formula & symmetry & functional & remark & result \\
\hline
RuCu$_2$Al$_3$ & P$\bar{3}$m1, No. 164 & DFT (PBEsol) & - & cell volume 77.85 Å³; number of formula units Z 1 \\
LiSc$_5$S$_8$ & P$\bar{1}$, No. 2 & DFT (r2SCAN) & - & volume of the conventional unit cell 287.7 Å³; number of atoms in the cell 14 \\
La$_2$YLuO$_6$ & P3m1, No. 156 & DFT (PBE) & - & unit cell volume 148.8 Å³; number of atoms in the cell 10 \\
Nb$_4$InC$_3$ & P6$_3$/mmc, No. 194 & SevenNet-l3i5 (machine-learned potential) & - & conventional cell volume (Z = 2) 217.5 Å³ \\
Sb$_2$P$_5$O$_{16}$ & Pc, No. 7 & DFT (r2SCAN) & - & conventional cell volume (46 atoms) 757.2 Å³; volume per atom 16.46 Å³ \\
Sn$_2$MoWO$_{10}$ & Pm, No. 6 & PET-OMAD-S (machine-learned potential) & - & unit cell volume 222.0 Å³; number of atoms in the cell 14 \\
Pd$_{12}$AuPb$_3$ & P4/mmm, No. 123 & DFT (r2SCAN) & - & volume of the unit cell (16 atoms) 265.7 Å³ \\
HfZrTa$_2$O$_9$ & Pm, No. 6 & DFT (r2SCAN) & - & unit cell volume 363.7 Å³; number of formula units Z 2 \\
Pd3Cd & Pm-3m & WC & - & volume of the conventional unit cell 61.99 Å³; number of atoms in the cell 4 \\
LaCuOSe & P4/nmm & r2SCAN0 & - & unit cell volume (8 atoms) 145.4 Å³ \\
Y3Mg & Pm-3m & DFT-LDA & - & cell volume (Z = 1) 109.8 Å³ \\
NpGa$_4$ & Imma, No. 74 & DFT (r2SCAN) & - & cell volume (Z = 4) 378.8 Å³ \\
TaVCr & P4122 & DFT (PBEsol) & - & unit cell volume (Z = 4) 168.2 Å³; volume per atom 14.02 Å³ \\
HgBr & P6$_3$mc, No. 186 & r2SCAN+D3(BJ) & doubtful & unit cell volume (4 atoms) 125.0 Å³; volume per atom 31.26 Å³ \\
CdSnO$_2$ & P4mm, No. 99 & rev-vdW-DF2 & - & conventional cell volume (4 atoms) 69.62 Å³ \\
ScPt2Pd & P4/mmm & PET-OMat-S (machine-learned potential) & - & unit cell volume 64.23 Å³; number of formula units Z 1 \\
CsKSe & P42/mmc & DFT (r2SCAN) & - & cell volume V (Z = 2) 269.6 Å³ \\
NbAu & Pmma, No. 51 & r2SCAN+rVV10 & - & volume of the unit cell (Z = 2) 68.48 Å³; volume per atom 17.12 Å³ \\
HfSnS3Se & Cm & r2SCAN+D3(BJ) & - & volume of the conventional unit cell 284.2 Å³; number of formula units Z 2; volume per atom 23.69 Å³ \\
La$_2$CoN$_3$ & Immm, No. 71 & MACE-MPA-0 (machine-learned potential) & - & cell volume (12 atoms) 175.5 Å³ \\
YAg$_3$Se$_3$ & R$\bar{3}$, No. 148 & DFT (r2SCAN) & - & volume of the conventional unit cell (hexagonal axes) 999.2 Å³; number of atoms in the cell 42 \\
Ti2TaV3C4 & P-3m1 & DFT (PBEsol) & - & volume of the conventional unit cell 113.6 Å³; number of formula units Z 1; volume per atom 11.36 Å³ \\
K$_2$Ca$_2$BiAs & P4mm, No. 99 & MS1 & - & unit-cell volume (Z = 1) 228.0 Å³ \\
Ni2Si3 & P-3m1 & DFT (PBE) & - & unit cell volume 64.52 Å³; number of atoms in the cell 5; volume per atom 12.90 Å³ \\